Computed values

LaHBr2 (P63/mmc) / vdW-DF2 / unit cell volume 220.4 Å³ / number of formula units Z 2 / volume per atom 27.55 Å³
ZrSi3C2Ge2 (Amm2) / GGA-PBE / unit cell volume 269.7 Å³ / number of formula units Z 2
rhombohedral CsAcSeTe (R3m, rhombohedral) / optB88-vdW / unit cell volume (hexagonal axes, Z = 3) 503.2 Å³ / volume per atom 41.94 Å³
trigonal LiLuSTe (P3m1, trigonal) / r²SCAN+D3(BJ)+SOC / unit cell volume (Z = 1) 99.81 Å³
rhombohedral Hg$_2$SSe (R$\bar{3}$m, rhombohedral) / MACE-MPA-0 (machine-learned potential) / unit cell volume (hexagonal axes, 12 atoms) 279.1 Å³
triclinic C$_{10}$H$_{13}$ClN$_6$O$_3$ (P$\bar{1}$, triclinic) / r²SCAN+rVV10 / unit cell volume (Z = 2) 606.5 Å³
NaBaSb (F-43m) / PBEsol+D3(BJ) / unit cell volume (12 atoms) 456.2 Å³
cubic Sc$_6$Sn$_2$N (Fm$\bar{3}$m, cubic) / GGA-PBEsol / unit cell volume (Z = 4) 700.6 Å³